Simulation summary

Compound, Symmetry, Case, Theory, Remark, Result
non-crystalline (Ta2O5)0.602(Al2O3)0.25(ZrO2)0.148, -, -, r²SCAN+rVV10, a learned potential made the glass; this method failed its lab check; its conductivities tend to be low, AF thermal conductivity at 600 K 0.807 W m-1 K-1
YAg2SbS4, "P2/m, no. 10", holes, HSE06 + spin-orbit coupling, -, maximum power factor divided by relaxation time at room temperature 21 ×10¹⁰ W/(m K² s); maximum power factor divided by relaxation time at 600 K 57 ×10¹⁰ W/(m K² s); maximum power factor divided by relaxation time at 900 K 91 ×10¹⁰ W/(m K² s)
Ag2Zn3F8, "C2/m, no. 12", "O(F), Wyckoff site 4i, x = 0.1, y = 0, z = 0.67", r²SCAN with HSE06 band edges, further charges may be stable, emission linewidth at room temperature for electron capture by the 0 charge state 0.58 eV
Mn5Ir, "Cmmm, no. 65", -, DFT (r2SCAN), -, lightness (L*) 79; CIELAB red-green coordinate a* -1; b* 1; C*_ab 1
Hf5In3, "P4/mmm, no. 123", -, DFT (r2SCAN), -, DOS at E_F with SOC 0.78 per eV per atom
BaMgTe2O7, "Ama2, no. 40", -, PBEsol+D3(BJ), -, calculated largest gap near E_F 2.153 eV; calculated energy separation between the highest filled and lowest empty states 2.153 eV
monoclinic KClO3, -, -, DFT (r2SCAN), -, vib. free energy (50 K) 67 meV per atom; vib. free energy (100 K) 63 meV per atom; vib. free energy (200 K) 46 meV per atom; vib. free energy (298 K) 21 meV per atom; vib. free energy (600 K) -90 meV per atom; vib. free energy (1000 K) -292 meV per atom
Ba4Se2BrCl, P2/m, -, r²SCAN+rVV10, -, V/N 34.5 Å^3/atom
CeB2C2, "P4/mbm, no. 127", -, DFT (r2SCAN), -, magnetic moment per atom 0.00 μB/atom
SrAlF5, "P2_1/c, no. 14", "S(F), 4e (0.22, 0.61, 0.85)", hybrid DFT (HSE06), further charges may be stable, charge-state transition level (3+/2+) referenced to the VBM 2.17 eV; charge-state transition level (3+/2+) under the CBM 7.65 eV; charge-state transition level (2+/1+) referenced to the VBM 2.83 eV; charge-state transition level (2+/1+) under the CBM 6.99 eV; charge-state transition level (1+/0) referenced to the VBM 4.03 eV; charge-state transition level (1+/0) under the CBM 5.79 eV
Y6SnTe2Se3, "C2/m, no. 12", -, r²SCAN+rVV10, -, average QTAIM charge of Y 1.67 e; average QTAIM charge of Sn -2.02 e; average QTAIM charge of Te -1.49 e; average QTAIM charge of Se -1.68 e
Na6MgS4, "P6_3mc, no. 186", -, hybrid DFT (HSE06), -, calculated electronic band gap 3.56 eV
(001)-oriented LaFe2Ge2 surface, "I4/mmm, no. 139", terminated by half a layer of La over Ge, DFT (r2SCAN), -, mean of the two principal surface stresses (tension positive) 1.4 N/m
Sr3Pd4Ge4, "Immm, no. 71", -, DFT (r2SCAN), -, Δ_SC 0.099 meV; relative width of the superconducting gap distribution 140 %; London magnetic penetration depth 62 nm; coherence length 770 nm; electronic heat capacity coefficient renormalised by electron-phonon coupling 17 mJ/(K² mol of formula units); N_↑(E_F) + N_↓(E_F) 0.43 per eV per atom
LaRu2Zn2B, "P4/mmm, no. 123", -, DFT (r2SCAN), -, shear modulus μ 72.7 GPa; elastic modulus 185 GPa; Poisson's ratio 0.27; theoretical density 8.17 g cm⁻³; bulk modulus 133 GPa; Ranganathan–Ostoja-Starzewski anisotropy index 0.42
tetragonal RbCrF3 perovskite, I4/mcm, -, r²SCAN+U, -, main component V_zz of the EFG tensor at Rb -0.27 ×10²¹ V/m²; rubidium electric field gradient (EFG) asymmetry parameter 0.00; magnitude of the Rb quadrupole coupling constant 0.869 MHz; highest Rb NQR frequency 0.435 MHz; main component V_zz of the EFG tensor at Cr -4.29 ×10²¹ V/m²; chromium electric field gradient (EFG) asymmetry parameter 0.03